First-principles data

- rosiaite-type strontium metaantimonate: PBE unit cell volume (9 atoms) 135.5 Å³
- HfTa2MoC3 in R3m: r2SCAN unit cell volume (hexagonal axes, 21 atoms) 259.5 Å³, volume per atom 12.36 Å³
- CdZn₇S₅Se₃ in P3m1: PET-OMat-S (machine-learned potential) unit cell volume 354.9 Å³, number of formula units Z 1
- KScSn₂O₆ in P4/mmm: MACE-MPA-0+D3(BJ) (machine-learned potential) unit cell volume (Z = 1) 129.2 Å³
- Na2TaNbO6 in P4/mmm: MACE-MPA-0 (machine-learned potential) unit cell volume 127.5 Å³, number of formula units Z 1
- IrBe₂ in P-62m: PBE unit cell volume (9 atoms) 97.92 Å³
- La₃CoAl₃Si₂ in P-62m: PET-OMat-S (machine-learned potential) unit cell volume (Z = 1) 192.9 Å³
- hafnium monosilicide in Cmcm: r2SCAN unit cell volume (8 atoms) 135.0 Å³
- RuCu₂Pt₂Pd₄ in Imm2: PBEsol unit cell volume 251.4 Å³, number of atoms in the cell 18, volume per atom 13.97 Å³
- Zr₂Zn₂Sn in Cmmm: r2SCAN unit cell volume (10 atoms) 188.4 Å³, volume per atom 18.84 Å³
- CoZnGa2 in P42nm: PBE unit cell volume 254.7 Å³, number of formula units Z 4
- HfZrTi₂N₂ in Pm: r2SCAN+SOC unit cell volume 84.07 Å³, number of atoms in the cell 6, volume per atom 14.01 Å³
- NaTlO₂ in R-3m: PET-MAD-S 1.6 (machine-learned potential) unit cell volume (hexagonal axes) 160.6 Å³, number of atoms in the cell 12
- Tl₂Pb₃Cl₁₂ in P-3: r2SCAN+rVV10 unit cell volume 483.1 Å³, number of atoms in the cell 17
- TiHf₂VO₈ in P2: MACE-MPA-0 (machine-learned potential) unit cell volume 155.1 Å³, number of formula units Z 1
- molybdenum monoarsenide in P-6m2: r2SCAN unit cell volume 32.28 Å³, number of formula units Z 1, volume per atom 16.14 Å³